First-principles data

r²SCAN predicts that Ag2 Cd1 Se2 Si1 Te2 (C2, no. 5) has a unit cell volume of 454.9 Å³ and a number of atoms in the cell of 16.
MACE-MPA-0 (machine-learned potential) gives C4 Si1 Ti2 W1 (P3m1, no. 156) a volume of the conventional unit cell of 98.72 Å³, a number of atoms in the cell of 8 and a volume per atom of 12.34 Å³.
LDA predicts that Li3CeBi2 (P-3m1) has a unit cell volume of 132.2 Å³ and a number of atoms in the cell of 6.
r²SCAN gives Bi1 O8 Sb1 Sc2 (Cmmm, no. 65) a conventional cell volume of 296.5 Å³ and a number of formula units Z of 2.
PBEsol predicts that In2 O2 Ti5 (Imma, no. 74) has a conventional cell volume of 554.8 Å³ and a number of atoms in the cell of 36.
PET-MAD-S 1.6 (machine-learned potential) predicts that Ag2ZnGeSe2Te2 (P1) has a volume of the unit cell (Z = 2) of 449.7 Å³.
r2SCAN+rVV10 predicts that Cr2OSCl2 (Pmm2) has a unit cell volume of 108.8 Å³ and a number of formula units Z of 1.
r2SCAN+rVV10 predicts that Ba1 Br6 Sr2 (I4/mmm, no. 139) has a volume of the conventional unit cell of 623.7 Å³ and a number of formula units Z of 2.
MS-PBEl predicts that YPd (Cmcm) has a cell volume of 180.1 Å³, a number of atoms in the cell of 8 and a volume per atom of 22.51 Å³.
vdW-DF-cx gives B4 N3 P1 (Amm2, no. 38) a unit-cell volume (Z = 2) of 117.5 Å³.
PET-OMAD-S (machine-learned potential) gives S1 Se1 Sn3 Te1 (Cm, no. 8) a volume of the conventional unit cell of 329.7 Å³ and a number of formula units Z of 2.
rev-vdW-DF2 gives NbWTe4 (P-6m2) a unit cell volume of 155.9 Å³ and a number of formula units Z of 1.
r²SCAN gives Au1 Cr1 O2 (R-3m, no. 166) a conventional cell volume (hexagonal axes) of 144.1 Å³ and a number of atoms in the cell of 12.
PET-OMat-S (machine-learned potential) gives TiOF (R-3m) a volume of the conventional unit cell (hexagonal axes, 18 atoms) of 188.6 Å³ and a volume per atom of 10.48 Å³.
PBEsol predicts that As1 B4 P1 Sb2 (Amm2, no. 38) has a unit cell volume (Z = 2) of 240.4 Å³.
PBE predicts that Co1 Mn1 Sb2 V2 (R3m, no. 160) has a unit-cell volume (hexagonal axes) of 295.3 Å³ and a number of formula units Z of 3.
LDA gives fluorite-type platinum dialuminide (Fm-3m, no. 225) a unit cell volume of 200.3 Å³ and a number of atoms in the cell of 12.
GAM gives Pb5Se2S2Te (Immm) a volume of the conventional unit cell (20 atoms) of 645.0 Å³ and a volume per atom of 32.25 Å³.
WC predicts that Bi1 Li1 O6 Sc2 (R3, no. 146) has a unit-cell volume (hexagonal axes) of 365.9 Å³ and a number of formula units Z of 3.
r2SCAN+SOC predicts that Ag2 Al2 Cu2 Hf1 Zr1 (P-4m2, no. 115) has a unit cell volume of 130.9 Å³ and a number of formula units Z of 1.
r2SCAN+D3(BJ) gives As2 S1 Sb2 Se2 Te3 (P-1, no. 2) a cell volume of 274.4 Å³, a number of atoms in the cell of 10 and a volume per atom of 27.44 Å³.
PBE gives Cd1 Cu2 Te4 Ti1 (I-42m, no. 121) a cell volume V of 474.6 Å³ and a number of atoms in the cell of 16.
r²SCAN gives O3 P2 Zr3 (Cmcm, no. 63) a unit cell volume of 568.0 Å³, a number of formula units Z of 4 and a volume per atom of 17.75 Å³.
HISS gives alpha2-trititanium aluminide a unit cell volume (8 atoms) of 130.4 Å³ and a volume per atom of 16.30 Å³.